We ran MACE-MPA-0 (machine-learned potential) on NiRu2Al3 [P-3m1] and found that its unit cell volume (Z = 1) is 78.52 Å³. We ran r²SCAN on Pr2PtO4 [Cmce] and found that its cell volume is 418.0 Å³, its number of atoms in the cell is 28 and its volume per atom is 14.93 Å³. When BeZn3At8 [C2] is calculated with r²SCAN+D3(BJ), the volume of the unit cell is 964.0 Å³ and the number of formula units Z is 2. We ran r²SCAN on Pt2Al2Ge [P-3m1] and found that its unit cell volume (Z = 1) is 82.30 Å³. When B20 NiSi [P213] is calculated with MACE-MPA-0 (machine-learned potential), the unit cell volume (Z = 4) is 89.61 Å³ and the volume per atom is 11.20 Å³. When Ba2SrTi3O9 [P4mm] is calculated with GGA-PBEsol, the volume of the conventional unit cell is 185.6 Å³ and the number of atoms in the cell is 15. We ran PET-OMat-S (machine-learned potential) on Na2Ca2PAs [P4mm] and found that its unit cell volume (6 atoms) is 177.2 Å³. When Ba2PdS [R-3m] is calculated with rMS-RPBEl, the volume of the unit cell (hexagonal axes) is 418.5 Å³, the number of atoms in the cell is 12 and the volume per atom is 34.87 Å³. When BaLaAgS3 [Cmcm] is calculated with r²SCAN, the volume of the unit cell is 633.9 Å³ and the number of formula units Z is 4. We ran GGA-PBE on Ga4PAs2Sb [Pm] and found that its unit-cell volume is 200.6 Å³, its number of formula units Z is 1 and its volume per atom is 25.08 Å³. We ran BEEF-vdW on Hg2Zn2Se3Te [Cm] and found that its cell volume V (16 atoms) is 469.2 Å³. We ran optB86b-vdW on rhombohedral BFO and found that its volume of the conventional unit cell (hexagonal axes) is 370.2 Å³ and its number of formula units Z is 6. We ran LDA on α-calcium silicon nitride and found that its unit cell volume (64 atoms) is 745.6 Å³. When MgPdPt3In3 [R-3m] is calculated with GGA-PBEsol, the unit cell volume (hexagonal axes) is 405.8 Å³ and the number of atoms in the cell is 24. We ran GGA-PBE on Fe2Co3Cu3 [P4mm] and found that its unit cell volume (Z = 1) is 92.47 Å³ and its volume per atom is 11.56 Å³. When α-silicon nitride is calculated with SCAN, the unit-cell volume is 290.9 Å³ and the number of formula units Z is 4. We ran r²SCAN on GdTiO3 [Pnma] and found that its cell volume (Z = 4) is 234.8 Å³. When Hf3NiO [Cmcm] is calculated with r²SCAN, the volume of the unit cell is 308.4 Å³ and the number of atoms in the cell is 20. When TaSiC2 [P-6m2] is calculated with r²SCAN+SOC, the unit cell volume (Z = 1) is 47.13 Å³ and the volume per atom is 11.78 Å³. When BiCrS3 [R3c] is calculated with r²SCAN+rVV10, the cell volume (hexagonal axes, Z = 6) is 624.6 Å³. When La2O2ICl [P4mm] is calculated with r²SCAN, the unit cell volume is 139.6 Å³ and the number of atoms in the cell is 6. When zinc oxysulfate (Zn3O(SO4)2) [P21/m] is calculated with r²SCAN+rVV10, the conventional cell volume (Z = 2) is 337.7 Å³. When stannite-type Cu2HgSiTe4 is calculated with r²SCAN, the unit cell volume (16 atoms) is 448.2 Å³. When ordered GaTe0.5Se0.5 [P-6m2] is calculated with HSE06+D3, the cell volume (8 atoms) is 222.6 Å³ and the volume per atom is 27.83 Å³.